First-principles data

Task: estimate the r2SCAN meta-GGA result for the Mg-Ni-Cu compound Mg4NiCu (No. 124).
Answer: Ni 3d PDOS at EF (states/eV/Ni atom) 0.43 and Cu 3d PDOS at EF (states/eV/Cu atom) 0.059